Calculated properties

Crystal & Symmetry & Functional & Bulk modulus B$_0$ [GPa] \\
\hline
trigonal In$_6$P$_3$NSb$_2$ & No. 156 & PBEsol & 59 \\
cubic CoCuP & No. 216 & r2SCAN & 181 \\